Simulation summary

When Sr<sub>2</sub>AuSi in Amm2 is calculated with r2SCAN meta-GGA, the distance to the convex hull is 73 meV atom⁻¹, the atomization energy per atom is 3.53 eV atom⁻¹, the density of states at the Fermi level is 0.50 per eV per atom, the unenhanced Sommerfeld coefficient γ is 4.68 mJ/(mol K²), the ρ<sub>calc</sub> is 5.68 g/cm³ and the formation energy with SOC is -0.627 eV atom⁻¹. When ZnTiN<sub>2</sub> in P3m1 is calculated with a learned potential, harmonic, at constant volume, without any electrons' part, on a structure that the potential relaxed and DFT didn't, the harmonic vibrational heat capacity at T = 298 K using a machine-learning force field (MLFF) is 74.8 J/(mol K). We ran r2SCAN meta-GGA on Ba<sub>2</sub>Cu<sub>3</sub>O<sub>4</sub>Cl<sub>2</sub> in I4/mmm and found that its distance to the convex hull is 2 meV atom⁻¹, its atomization energy per atom is 4.48 eV atom⁻¹, its density of states at the Fermi level is 0.11 per eV per atom, its unenhanced Sommerfeld coefficient γ is 2.9 mJ/(mol K²) and its ρ<sub>calc</sub> is 4.66 g/cm³. When Ba2CuSn3 in Fmmm is calculated with r2SCAN meta-GGA, the distance to the convex hull is 4 meV atom⁻¹, the atomization energy per atom is 3.58 eV atom⁻¹, the density of states at the Fermi level is 0.20 per eV per atom, the unenhanced Sommerfeld coefficient γ is 2.76 mJ/(mol K²), the ρ<sub>calc</sub> is 5.86 g/cm³ and the formation energy with SOC is -0.629 eV atom⁻¹.